Computed values

orthorhombic Ti2NiP2 [Pmn21, No. 31]
functional: GGA-PBEsol
unit cell volume (10 atoms): 137.6 Å³
volume per atom: 13.76 Å³

trigonal Hf6MnCo9Si2 [P-3m1, No. 164]
functional: r²SCAN
unit cell volume (18 atoms): 244.6 Å³

LiCa2NpO6 [R3]
functional: r²SCAN
unit cell volume (hexagonal axes, Z = 3): 393.9 Å³

lead-tin yellow type I (Pb2SnO4) [P42/mbc, No. 135]
functional: SevenNet-l3i5 (machine-learned potential)
unit cell volume (28 atoms): 512.8 Å³

orthorhombic CeCuIn2 [Cmcm, No. 63]
functional: GGA-PBEsol
unit cell volume: 345.7 Å³
number of formula units Z: 4

Zr3AgZn2 [P4/mmm]
functional: r²SCAN
remark: doubtful: it relaxed to a cell whose proportions differ from the given one's by over 8%
unit cell volume: 113.5 Å³
number of formula units Z: 1

tetragonal TiAgCu [I4mm, No. 107]
functional: SevenNet-l3i5 (machine-learned potential)
unit cell volume (Z = 2): 92.32 Å³

tetragonal Cs4Pb5 [I4, No. 79]
functional: r²SCAN
unit cell volume (18 atoms): 938.3 Å³